monoclinic Co₃IrGe₄ in Pm, No. 6 | hybrid DFT (HSE06) | conventional cell volume 106.0 Å³ | number of atoms in the cell 8
Mg2ZnSb2 in P3m1 | r²SCAN+rVV10 | volume of the unit cell 122.0 Å³ | number of atoms in the cell 5